## Fe6GeSi in P4/mmm, tetragonal
r2SCAN meta-GGA results
unit cell volume: 95.76 Å³
number of formula units Z: 1

## Ga3As2Se in P-3m1, trigonal
r2SCAN meta-GGA results
cell volume V (Z = 1): 115.9 Å³

## K2GaAlO4 in I-4
MACE-MPA-0 (machine-learned potential) results
volume of the unit cell: 248.0 Å³
number of atoms in the cell: 16

## Sr2Cu3Co2N3 in Pc, monoclinic
r2SCAN meta-GGA results
conventional cell volume (Z = 4): 572.4 Å³